Task: estimate the hybrid DFT (HSE06) result for Rb2CdNp3S8 (Cm).
Answer: calculated smallest direct band-gap energy E_g,dir 2.37 eV

Q: What does hybrid DFT (HSE06) give for Ba2LaAlS5 (Cmc21)?
A: The calculated smallest direct band-gap energy E_g,dir is 3.15 eV and the calculated band gap including spin-orbit coupling is 2.96 eV.